Task: estimate the r²SCAN+rVV10 result for cubic zinc sulfide (110)/tetragonal copper gallium diselenide (110).
Answer: work of separation 1.17 J/m², shortest distance across 2.25 Å and interface dipole -0.0960 eV